Computed values

Compound & Space group & Functional & Remark & Result \\
\hline
stannic sulfide (SnS$_2$) & No. 227 & revTPSS & - & volume of the conventional unit cell 1126 Å³; number of formula units Z 16 \\
Cs4Br3F2 & P-1 & rev-vdW-DF2 & - & cell volume 307.3 Å³; number of formula units Z 1 \\
MgAuGa & No. 189 & r²SCAN & - & unit cell volume (9 atoms) 159.2 Å³; volume per atom 17.69 Å³ \\
CaFeBiHfO$_6$ & No. 146 & MS-B86bl & not the ground state & volume of the conventional unit cell (hexagonal axes, 30 atoms) 409.3 Å³; volume per atom 13.64 Å³ \\
magnesium metaborate (MgB$_2$O$_4$) & No. 82 & r²SCAN & - & unit cell volume 115.6 Å³; number of atoms in the cell 14; volume per atom 8.260 Å³ \\
BeAlF$_5$ & No. 62 & r²SCAN & - & cell volume 301.0 Å³; number of atoms in the cell 28; volume per atom 10.75 Å³ \\
Rb$_2$Ag$_6$SnGe & No. 160 & r²SCAN & - & volume of the conventional unit cell (hexagonal axes, 30 atoms) 806.2 Å³; volume per atom 26.87 Å³ \\
WCo & No. 221 & PBEsol & not the ground state & cell volume V 26.15 Å³; number of formula units Z 1; volume per atom 13.07 Å³ \\
Ag2CuNTe4 & P-421m & r²SCAN+SOC & - & volume of the unit cell 410.8 Å³; number of formula units Z 2; volume per atom 25.68 Å³ \\
K$_2$MoI$_4$O$_{14}$ & No. 15 & r²SCAN & - & unit cell volume (84 atoms) 1368 Å³ \\
HfTiVN$_3$ & No. 156 & PBEsol & - & cell volume 58.44 Å³; number of formula units Z 1 \\
Y$_5$Ru$_2$O$_{12}$ & No. 12 & r²SCAN & - & unit cell volume (38 atoms) 493.2 Å³; volume per atom 12.98 Å³ \\
orthorhombic CsPuTaO6 & Imma, No. 74 & r²SCAN & - & unit cell volume 616.3 Å³; number of atoms in the cell 36; volume per atom 17.12 Å³ \\
UNI & P4/nmm & rVV10 & - & conventional cell volume (6 atoms) 146.9 Å³ \\
ZrTa$_2$Si$_6$ & No. 21 & r²SCAN & - & volume of the unit cell (Z = 2) 271.2 Å³ \\
RhAl$_2$ & No. 139 & r²SCAN & - & unit cell volume 83.73 Å³; number of atoms in the cell 6; volume per atom 13.96 Å³ \\
diamond (carbon) & - & LDA & - & unit cell volume (8 atoms) 44.06 Å³ \\
tetragonal dimanganese boride & - & LDA & - & conventional cell volume 99.60 Å³; number of formula units Z 4 \\
SrNiO2 & Cmcm & r²SCAN & - & unit-cell volume 214.4 Å³; number of atoms in the cell 16 \\
InGaAs$_2$ & No. 156 & SevenNet-l3i5+D3(BJ) (machine-learned potential) & - & unit cell volume (4 atoms) 103.0 Å³ \\
hcp elemental cadmium & No. 194 & AM05 & - & unit cell volume 42.24 Å³; number of atoms in the cell 2; volume per atom 21.12 Å³ \\
LaGa$_6$AlN$_8$ & No. 111 & r²SCAN+SOC & - & unit-cell volume (16 atoms) 196.9 Å³ \\
K$_2$Cu$_9$S$_6$ & No. 5 & r²SCAN & - & conventional cell volume (Z = 2) 574.6 Å³ \\
RbNaPb$_2$As$_2$ & No. 156 & HSE06 & - & cell volume 193.6 Å³; number of formula units Z 1; volume per atom 32.27 Å³ \\
Bi$_3$O$_4$Cl & No. 15 & optB88-vdW & - & cell volume 607.7 Å³; number of atoms in the cell 32 \\
ScSbSe2 & P-1 & r²SCAN+rVV10 & - & cell volume V (Z = 18) 1924 Å³ \\
zinc-blende CuCl & F-43m & AM05 & - & volume of the unit cell (Z = 4) 150.9 Å³ \\
Mg$_8$S$_3$O$_5$ & No. 5 & MACE-MPA-0 (machine-learned potential) & - & conventional cell volume (32 atoms) 519.0 Å³; volume per atom 16.22 Å³ \\
discandium trisulfide (Sc$_2$S$_3$) & No. 12 & PET-OMat-S (machine-learned potential) & - & unit cell volume 428.7 Å³; number of formula units Z 4 \\
KTlMg$_2$F$_6$ & No. 123 & r²SCAN & - & unit-cell volume (Z = 1) 131.0 Å³ \\
B$_3$AlN$_4$ & No. 156 & PBEsol & - & unit-cell volume (Z = 1) 55.95 Å³ \\
TaNb$_7$N$_8$ & No. 42 & PBEsol & - & cell volume 681.2 Å³; number of formula units Z 4 \\